r2SCAN+rVV10 run on Pd2BrCl3 [P-1, #2] finished: cell volume V = 287.0 Å³, number of formula units Z = 2, volume per atom = 23.92 Å³
r2SCAN meta-GGA run on SnGe5Si2 [P3m1, #156] finished: conventional cell volume = 187.8 Å³, number of formula units Z = 1
r2SCAN+U run on Mn2FeRuO6 [Ibca, #73] finished: unit cell volume (80 atoms) = 867.2 Å³, volume per atom = 10.84 Å³
r2SCAN meta-GGA run on Sc2In2N [R-3m, #166] finished: unit cell volume (hexagonal axes) = 284.8 Å³, number of atoms in the cell = 15
DFT (PBEsol) run on CoNiCu2 [R3m, #160] finished: volume of the conventional unit cell (hexagonal axes, Z = 3) = 130.1 Å³, volume per atom = 10.84 Å³
r2SCAN+rVV10 run on Sc2(SeO3)2(SeO4) [P2_1/c, #14] finished: unit-cell volume = 865.2 Å³, number of formula units Z = 4
HSE06 hybrid DFT run on ThCuPO [P4/nmm, #129] finished: cell volume (8 atoms) = 125.4 Å³, volume per atom = 15.68 Å³
r2SCAN meta-GGA run on Ti21Ge11 [Amm2, #38] finished: volume of the unit cell = 1034 Å³, number of formula units Z = 2, volume per atom = 16.15 Å³
MACE-MPA-0 (machine-learned potential) run on Hg2Zn4SeTe5 [P3m1, #156] finished: volume of the unit cell = 373.4 Å³, number of formula units Z = 1
r2SCAN meta-GGA run on LiAl(SeO4)2 [P-4, #81] finished: volume of the unit cell (Z = 1) = 192.5 Å³
rigid-ion Morse (force field) run on MgZn3O4 [Pm, #6] finished: unit cell volume = 93.89 Å³, number of formula units Z = 1, volume per atom = 11.74 Å³
DFT-LDA run on PdGe [P2_13, #198] finished: cell volume (8 atoms) = 120.2 Å³
r2SCAN meta-GGA run on In2AsSb [R3m, #160] finished: unit cell volume (hexagonal axes) = 763.6 Å³, number of formula units Z = 6
r2SCAN meta-GGA run on gahnite (ZnAl2O4) finished: cell volume (56 atoms) = 527.6 Å³
r2SCAN+rVV10 run on Na2Sr3P4 [P2_1/c, #14] finished: unit-cell volume = 883.4 Å³, number of formula units Z = 4, volume per atom = 24.54 Å³
r2SCAN+U run on YCu31O48 [R3, #146] finished: unit cell volume (hexagonal axes) = 2318 Å³, number of formula units Z = 3
SevenNet-0 (machine-learned potential) run on TbSBr [P4/nmm, #129] finished: unit cell volume = 140.7 Å³, number of atoms in the cell = 6
DFT (PBEsol) run on TiWCo5RuAl4 [Pmmm, #47] finished: unit-cell volume (12 atoms) = 147.7 Å³
SevenNet-0 (machine-learned potential) run on CsRbGaInO4 [P2/m] finished: unit cell volume = 127.4 Å³, number of formula units Z = 1
r2SCAN+rVV10 run on Cs3K(TeO3)2 [P-3m1, #164] finished: unit cell volume (12 atoms) = 288.0 Å³
r2SCAN meta-GGA run on LaAu3Zn4 [P4/mmm, #123] finished: unit-cell volume = 158.6 Å³, number of formula units Z = 1
PBE+U run on K2CoSe2O6 [C2/m, #12] finished: unit cell volume = 342.5 Å³, number of atoms in the cell = 22
GFN1-xTB (tight binding) run on NbMoS3Se [P1] finished: unit-cell volume (6 atoms) = 101.6 Å³
r2SCAN meta-GGA run on CaAu4Zn2 [I4/mmm, #139] finished: unit cell volume (Z = 2) = 255.5 Å³, volume per atom = 18.25 Å³
PBE+D3(BJ) run on Al4Se3S [P3m1, #156] finished: conventional cell volume = 190.2 Å³, number of formula units Z = 1, volume per atom = 23.77 Å³
DFT (PBEsol) run on Ca3Ta2O3S4 [P63] finished: cell volume V = 434.5 Å³, number of formula units Z = 2
r2SCAN meta-GGA run on Ac3V2N6 [I4/mmm] finished: cell volume V (Z = 2) = 329.1 Å³
DFT-LDA run on Sb2Se3 [Pnma, #62] finished: volume of the unit cell (Z = 4) = 522.4 Å³
r2SCAN meta-GGA run on NaMgH3 [Pnma, #62] finished: cell volume = 219.6 Å³, number of formula units Z = 4, volume per atom = 10.98 Å³
r2SCAN meta-GGA run on Mg4Sn3 [Immm, #71] finished: cell volume = 326.0 Å³, number of atoms in the cell = 14, volume per atom = 23.28 Å³
r2SCAN meta-GGA run on CaRhGe [P4/nmm, #129] finished: unit-cell volume (Z = 2) = 121.1 Å³
r2SCAN meta-GGA run on minrecordite (CaZnC2O6) finished: volume of the conventional unit cell (hexagonal axes, Z = 3) = 322.8 Å³, volume per atom = 10.76 Å³